Simulation summary

| compound | symmetry | system | functional | result |
|---|---|---|---|---|
| B2NP | R3m, #160 | (11-20) surface plane, film 8.7 angstroms in thickness | DFT (PBEsol) | average nearest-neighbor distance 1.631 Å; geometric slab thickness excluding atomic radii 8.113 Å; minimum atomic pair distance r_min 1.482 Å |
| zinc silicon phosphide (ZnSiP2) | R3m, #160 | (11-20) surface plane, film 5.7 angstroms in thickness | DFT (PBEsol) | average nearest-neighbor distance 2.233 Å; geometric slab thickness excluding atomic radii 4.472 Å; minimum atomic pair distance r_min 2.167 Å |
| ZnAl2O4 spinel | Fd-3m | +2.4% uniaxial strain along [001], other dimensions held | DFT (PBEsol) | average nearest-neighbor distance 1.931 Å; distance from oxygen to the closest atom in its first coordination shell 1.924 Å; maximum first-shell O–neighbour separation r_max 1.968 Å |
| InSe | Pnnm | (010) surface, 11.1 Å film | DFT (PBEsol) | average nearest-neighbor distance 2.716 Å; geometric slab thickness excluding atomic radii 8.335 Å; minimum atomic pair distance r_min 2.651 Å |
| tin antimonide (SnSb) | I-4m2, #119 | (100) surface plane, film 8.9 angstroms in thickness | DFT (PBEsol) | average nearest-neighbor distance 2.985 Å; geometric slab thickness excluding atomic radii 5.897 Å; minimum atomic pair distance r_min 2.972 Å |
| Hf2TiN3 | P-3m1 | on the lattice of Hf2ZrN3 | DFT (PBEsol) | average nearest-neighbor distance 2.246 Å; mean distance between the titanium site and the 6 closest atoms 2.229 Å |
| VZrC2 | P-6m2 | on the lattice of VTaC2 | DFT (PBEsol) | average nearest-neighbor distance 2.066 Å; mean distance between the zirconium site and the 5 closest atoms 2.086 Å |
| Cd2SnSSe2 | I4mm, #107 | fixed Pb2SnSSe2 cell | DFT (r2SCAN) | average nearest-neighbor distance 2.659 Å; mean distance between the cadmium site and the 6 closest atoms 3.019 Å |
| Al4P3As | R3m, #160 | (11-20) surface plane, film 9.8 angstroms in thickness | DFT (PBE) | average nearest-neighbor distance 2.368 Å; geometric slab thickness excluding atomic radii 8.581 Å; minimum atomic pair distance r_min 2.327 Å |
| manganese phosphide (MnP) | - | thin film exposing the (001) face, thickness of about 9 Å, with substitution of the outermost P by Sb | DFT (PBE) | average nearest-neighbor distance 2.348 Å; separation of the outermost nuclei along the surface normal 9.249 Å; nearest-neighbour separation between a substitutional atom and the host film 2.734 Å |
| In5P2As2Sb | I-4m2, #119 | (100) surface plane, film 4.3 angstroms in thickness | DFT-LDA | average nearest-neighbor distance 2.532 Å; geometric slab thickness excluding atomic radii 4.407 Å; minimum atomic pair distance r_min 2.457 Å |
| SrMg2As2 | P-3m1, #164 | fixed SrMg2Sb2 cell | DFT (PBEsol) | average nearest-neighbor distance 2.916 Å; mean distance between the arsenic site and the 4 closest atoms 2.826 Å |